Computed values

Within r2SCAN meta-GGA, VNiRhPd [I-4m2] is found to have an average V spin magnetic moment within the atomic sphere of 0.76 Bohr magnetons.
Tl2NiI6 [C2/m] was studied in r2SCAN meta-GGA, where its average Ni spin magnetic moment within the atomic sphere equals 0.41 Bohr magnetons.